Computed values

CuAu3Ga2Al2Te8 (space group P2) / derived from AMSET without the carriers' screening of phonons (r²SCAN's bands fitted to HSE06's, with spin-orbit coupling), and from the phonons' Boltzmann equation (r²SCAN) / dimensionless figure of merit at 900 K, optimized over hole concentration, with the phonon thermal conductivity scaled from 300 K 4.40